Formula; Symmetry; Case; Theory; Remark; Result
glassy Zn-Si-Sn-O (cation ratio Zn:Si:Sn = 75:17:8); -; -; r2SCAN+rVV10; "a learned potential made the glass; this method failed its lab check; its conductivities tend to be low"; Allen-Feldman thermal conductivity at 600 K 0.787 W/m-K
LiCoPO4; C2/c; -; r2SCAN+U and HSE06; -; highest longitudinal-optic (LO) polar mode frequency 1166 cm^-1
ThLi2Br2I4; No. 12; -; r2SCAN+D3(BJ)-ATM+SOC; -; V/N 40.0 Å^3/atom
RbNa2VO4; I-42m; -; r²SCAN; -; "principal EFG component Vzz at the O site 1.45 ×10²¹ V/m²; asymmetry parameter η of the O EFG tensor 0.10; magnitude of the O quadrupole coupling constant 0.898 MHz; position of the highest-frequency peak in the oxygen NQR spectrum 0.269 MHz"
Y2RhPt3Si4; P-4m2; -; r²SCAN; -; "CIELAB lightness L* 72; a* (CIELAB colour) 2; CIELAB b* 3; C* value in CIELAB color space 3"
ZnLa2Ca; No. 123; -; r²SCAN; -; "avg. Bader vol. (Ca) 22.9 Å³; avg. Bader vol. (La) 40.3 Å³; avg. Bader vol. (Zn) 32.3 Å³"
WRb2Se4; No. 62; -; r2SCAN and r2SCAN+rVV10; -; static εr 7.4
AuVSe3; P2/m; -; r2SCAN+rVV10; -; formation enthalpy -0.50 eV/atom
C2H6O2; No. 19; oxygen vacancy, 4a site at (0.01, 0.65, 0.89); DD-RSH-CAM; -; "(2+/0) charge transition level above the VBM 3.50 eV; (2+/0) charge transition level below the CBM 6.99 eV; (0/−) charge transition level above the VBM 9.71 eV; (0/−) charge transition level below the CBM 0.78 eV"
ZnIr3; No. 44; -; Ziman's formula (on r2SCAN's electron-phonon coupling, with PBEsol's spin-orbit correction); -; temperature coefficient of the phonon-limited resistivity at 300 K (r2SCAN, with any spin-orbit correction) 0.358 % per K
GaSc3O6; No. 206; (111) facet; r²SCAN; -; "surface ionization potential (semilocal DFT) 6.76 eV; surface electron affinity χ from a semilocal functional 3.46 eV"
CoZnMgF6; No. 163; (11-20) facet, terminated by 3 F, with MgZnCo beneath, from the bulk band edges; HSE; -; surface electron affinity χ 2.98 eV
MoSn3S6Se2; C2/m; at 1 GPa; r²SCAN; -; mean density of states in a window of roughly ±0.4 eV centred on EF 0.463 states/eV per atom
ZrHfBa2O6; No. 225; (001) in-plane biaxial strain of -3%; BEEF-vdW; -; V/N 14.4 Å^3/atom
BaMn2F6; P-31m; -; r2SCAN+U and HSE06; -; "clamped-ion dielectric permittivity ε(∞) 2.12; ε_ionic 6.57; n 1.46; refractive index anisotropy (Δn) 0.014; reflectance R (hν < Eg) 0.035; electronic polarizability volume 9.77 Å³ per formula unit"
rhombohedral KNdS2(10-14)/tetragonal BaTiO3(210); -; -; r2SCAN+rVV10; -; "work of separation W_sep 1.24 J m-2; minimum interfacial distance 2.40 angstrom; interfacial dipole -0.109 eV"
Sr2CrMoO6; P21/c; -; r2SCAN+U; -; "avg. Bader vol. (Sr) 15.5 Å³; avg. Bader vol. (Cr) 7.4 Å³; avg. Bader vol. (Mo) 9.0 Å³; avg. Bader vol. (O) 12.2 Å³"
GaInHf4; No. 12; lattice fixed to that of Ti4InGa; r²SCAN; -; "average nearest-neighbour interatomic distance 2.771 angstrom; ⟨dNN⟩ (Hf site, 12-fold coordination) 2.928 angstrom"
RaMg2As2O8; No. 148; -; r²SCAN; -; "in-plane (ab) hole effective mass 3.1 m_e; effective hole mass along the crystallographic c axis 3.0 m_e"
Na5I4Br; No. 139; -; r2SCAN shifted to the HSE06 gap+SOC; -; "ordinary index no at 589 nm (E ⊥ c) 1.87; c-axis refractive index at 589 nm 1.86"
NiFeLa2Ge4; No. 38; -; r²SCAN; -; DOS(EF) 0.39 per eV per atom
Ag2SrSiTe4; No. 23; -; r²SCAN; -; "cell parameter a 7.519 angstrom; cell length b 7.765 angstrom; cell parameter along the c axis 8.515 angstrom; volumetric mass density 5.624 g cm⁻³; average nearest-neighbour interatomic distance 2.701 angstrom"
rock-salt ScP; Fm-3m; -; r²SCAN; -; DOS(EF) 0.10 per eV per atom
Sr2CaSbCl3; P4/mmm; -; r²SCAN; -; "directionally averaged hole effective mass (harmonic mean) 0.380 m_e; highest Gamma-point phonon wavenumber of the calculated cell 237.8 cm^-1"